Computed values

| Crystal | Symmetry | Method | Remark | Total spin moment [μB per formula unit] |
|---|---|---|---|---|
| VMoO5 | #85 | PBEsol+SOC | other calculations of this phase find no net moment | 0.93 |
| SnSiF6 | #166 | HSE06+D3 | - | 0.00 |
| Mg6PdO8 | Fm-3m | r2SCAN meta-GGA | - | 0.00 |
| CeAu4Zn2 | #139 | r2SCAN meta-GGA | the magnetic order is undecided | 0.00 |
| VPtSe4 | #10 | PBE+D3(BJ) | another spin order may be lower | 1.24 |
| Fe2Ni3Pd4 | #12 | DFT (PBEsol) | - | 9.12 |
| FeIn2 | Fddd | optB88-vdW | not the ground state | 1.88 |
| Co4GeSi | #33 | DFT (PBEsol) | - | 2.01 |
| Cu2Co2PtNi | P4/mmm | r2SCAN meta-GGA | another spin order may be lower | 4.51 |
| RbAgSnBi2 | Pnma | r2SCAN+rVV10 | - | 0.00 |
| TlIn2AlS4 | #15 | HSE06 hybrid DFT | - | 0.00 |
| LiIn3GaP3TeS | Imm2 | r2SCAN+rVV10 | - | 0.00 |
| La2TiFeO6 | Fm-3m | DFT (PBE) | another spin order may be lower | 4.0 |
| HfTiMn4 | #160 | r2SCAN meta-GGA | - | 4.01 |
| SiAs2O5 | #36 | HSEsol | - | 0.00 |
| Ba4Cu3SnO9 | #223 | r2SCAN meta-GGA | - | 0.00 |
| Ru4Co5 | #139 | HSE06 hybrid DFT | another spin order may be lower | 13.32 |
| EuZn2Sb2 | #164 | r2SCAN+rVV10 | the magnetic order is undecided | 6.98 |
| SrZnNiO3 | #59 | r2SCAN+U | - | 0.00 |
| Cs4CdAs14 | #5 | r2SCAN+rVV10 | - | 0.00 |
| Bi2S | #164 | r2SCAN+D4 | - | 0.00 |
| WReO4 | P2/c | r2SCAN meta-GGA | - | 0.00 |
| Li4ZrS4 | C2/m | r2SCAN meta-GGA | - | 0.00 |
| CaAuMnSi2 | #119 | r2SCAN+rVV10 | another spin order may be lower | 3.96 |
| KMnVO4 | #62 | PBE+U | - | 0.00 |
| NiAsSe | #198 | r2SCAN meta-GGA | - | 0.00 |
| Cr5Al4Si | #123 | DFT (PBEsol) | another spin order may be lower | 10.94 |
| SbI3 | #167 | r2SCAN+rVV10 | - | 0.00 |
| Rb2CuMnBr6 | #128 | r2SCAN+U+rVV10 | - | 4.0 |
| Sr2Sc7Hf2In3C3O2 | #99 | r2SCAN meta-GGA | - | 0.05 |
| Ba2AgTaO5 | #65 | r2SCAN meta-GGA | - | 0.00 |
| Li3PS4 | #217 | r2SCAN meta-GGA | - | 0.00 |